* hexagonal zinc sulfide: r2SCAN+rVV10 total magnetization per formula unit 0.00 Bohr magnetons
* orthorhombic LaFeO3 (Pnma): r2SCAN meta-GGA magnetic moment 0.00 μB/formula unit
* RbRuF5 (C2/c): r2SCAN meta-GGA magnetic moment per formula unit 0.00 μB
* samarium oxide (Cmc2_1): r2SCAN meta-GGA (remark: 4f moments left out) total magnetization per formula unit 0.00 Bohr magnetons